Computed values

Q: What does r²SCAN give for CaSc₃Al₈ (R3m)?
A: The imaginary dielectric function ε2 (interband only) at 3 eV is 14 and the imaginary dielectric function ε2 (interband only) at 5 eV is 8.3.

Q: What does r²SCAN shifted to the HSE06 gap+SOC give for CsRb3Au4 (R-3m)?
A: The theoretical absorption edge offset above Eg is 0.96 eV, the direct absorption onset at α = 10 μm⁻¹ is 2.07 eV, the coefficient of direct absorption for 589 nm light is 11 per μm and the ideal solar cell efficiency for a 0.5 μm thick absorber with direct absorption only is 6.1 %.

Q: What does r²SCAN+rVV10 give for Y₂Se₃ (C2/m)?
A: The dNN(Y–Se) is 2.84 Å.

Task: estimate the r²SCAN result for pyrochlore Gd₂Hf₂O₇.
Answer: E_above_hull 0.0 meV per atom, cohesive energy (E_coh) 7.49 eV/atom, mass density 8.90 g/cc and heat of formation with spin-orbit effects included -3.797 eV/atom